First-principles data

phonons at Γ and the response to a field (r2SCAN+rVV10) gives Bi2GeTe4 (R-3m) (temperature: 600, bands: hse06, carriers: holes, doping: 19) a low-frequency dielectric constant used as input to AMSET of 419.4 and an effective polar optical phonon energy ħω_po of 16 meV. phonons at Γ and the response to a field (r2SCAN) gives SbAs (Pnma) (temperature: 300, bands: hse06, carriers: electrons, doping: 19) a low-frequency dielectric constant used as input to AMSET of 17.8 and an effective polar optical phonon energy ħω_po of 22 meV. phonons at Γ and the response to a field (r2SCAN+U) gives Sc2MoO6 (P42/mnm) a low-frequency dielectric constant used as input to AMSET of 48.8 and an effective polar optical phonon energy ħω_po of 79 meV. phonons at Γ and the response to a field (r2SCAN) predicts that hexagonal zinc metatitanate has a low-frequency dielectric constant used as input to AMSET of 24.4 and an effective polar optical phonon energy ħω_po of 74 meV. phonons at Γ and the response to a field (r2SCAN+rVV10) predicts that Au3TaTe4 (P-43m) (temperature: 300, bands: hse06, carriers: holes, doping: 19) has a low-frequency dielectric constant used as input to AMSET of 10.6 and an effective polar optical phonon energy ħω_po of 9 meV. phonons at Γ and the response to a field (r2SCAN) predicts that Zn2SiTe4 (I-4) (temperature: 600, bands: hse06, carriers: electrons, doping: 19) has a low-frequency dielectric constant used as input to AMSET of 11.2 and an effective polar optical phonon energy ħω_po of 23 meV.